DFT results

Q: What does PBEsol give for GaInNSb (Pmc21)?
A: The conventional cell volume is 168.0 Å³ and the number of formula units Z is 2.

Task: estimate the r2SCAN result for Pd3Rb2S6Zr (Fmmm).
Answer: cell volume (Z = 8) 2363 Å³